Simulation summary

Formula & Space group & Method & Bandgap pressure coefficient αP [meV/GPa] & Computed band-gap deformation potential dE_g/d ln V [eV] & Computed derivative of the smallest direct gap with respect to ln V [eV] & Incompressibility K [GPa] \\
\hline
Cu2CdO4 & I41/amd, no. 141 & r2SCAN & -30.5 & 1.83 & 1.02 & 59.9 \\